Task: estimate the DFT-r2SCAN result for Li₅P₃O₄N₄ (space group P1).
Answer: unit cell volume 150.4 Å³, number of atoms in the cell 16 and volume per atom 9.400 Å³

Q: What does DFT-r2SCAN give for Rb₂Pd₄U₆S₁₇ (space group P4/mnc)?
A: The unit cell volume (Z = 2) is 1389 Å³.

Q: What does DFT-HSE06 give for K₂CaHfS₄ (space group P2/m)?
A: The unit cell volume (8 atoms) is 197.7 Å³.

Q: What does r2SCAN+U give for CoPt₂O₆ (space group P3̄1m)?
A: The unit cell volume is 96.48 Å³ and the number of formula units Z is 1.